Calculated properties

Task: estimate the r²SCAN+U result for SrCrTi(PO4)3 (space group R3c).
Answer: elastic stiffness constant C11 202 GPa, elastic stiffness constant C12 90.8 GPa, elastic stiffness constant C13 101 GPa, elastic stiffness constant C33 230 GPa, elastic stiffness constant C44 67.2 GPa and elastic stiffness constant C14 -16.4 GPa

Q: What does DFT-r2SCAN give for Co2Pt (space group Cmcm)?
A: The elastic stiffness constant C11 is 317 GPa, the elastic stiffness constant C12 is 198 GPa, the elastic stiffness constant C13 is 179 GPa, the elastic stiffness constant C22 is 340 GPa, the elastic stiffness constant C23 is 141 GPa and the elastic stiffness constant C33 is 390 GPa.